Computed values

[GGA-PBEsol] Mn₂N (P6₃/mmc), +3.6% (0001) biaxial strain: lowest optical phonon at the zone centre (negative if imaginary) = 168.1 cm⁻¹